Computed values

crystal & symmetry & case & theory & result \\
\hline
BaIrCuGa$_2$ & P4/mmm, tetragonal & - & r2SCAN meta-GGA & Cu quadrupolar coupling magnitude 66.8 MHz; maximum copper nuclear quadrupole resonance (NQR) frequency 33.4 MHz; V$_{zz}$(Ga) -23.8 ×10²¹ V/m²; Ga-site field-gradient asymmetry parameter 0.20; Ga quadrupolar coupling magnitude 98.6 MHz; maximum gallium nuclear quadrupole resonance (NQR) frequency 49.6 MHz \\
ZnN$_2$F$_2$ & C2/m, monoclinic & at 1 GPa & PBEsol+D3 & lowest optical phonon frequency at Γ (imaginary shown as negative) 83.86 cm^-1 \\